Calculated properties

## PdAu4Sn [P-1]
PBEsol+DMFT results
electronic specific heat coefficient: 4.248 mJ/(mol K²)

## Ta2VN3 [Ima2]
PBEsol+DMFT results
electronic specific heat coefficient: 2.220 mJ/(mol K²)

## Cr5Ir4 [I4/mmm]
PBEsol+DMFT results
electronic specific heat coefficient: 42.021 mJ/(mol K²)

## BaFeSi3 [I4mm], (100) face, 8.5 Å film
PBEsol+DMFT results
electronic specific heat coefficient: 28.060 mJ/(mol K²)